Within DFT-r2SCAN, CoRh4CuGa2 [P4/mmm] is found to have an ε1 at 633 nm of -1.4 and an imaginary dielectric function ε2(633 nm) of 26.